Calculated properties

We ran AMSET (on r²SCAN's bands) on beta-Hf2O(PO4)2 (wavelength: 248, thickness: 2000, diameter: 80, bias: 5, gap: HSE06, bands: semilocal) and found that its photodiode electron mobility μn is 6.7 cm²/(V s) and its μp in the photodiode is 3.5 cm²/(V s).
We ran AMSET (on HSE06's bands) on AgCuCdSnS4 [I-4] and found that its photodiode electron mobility μn is 523.8 cm²/(V s) and its μp in the photodiode is 40.4 cm²/(V s).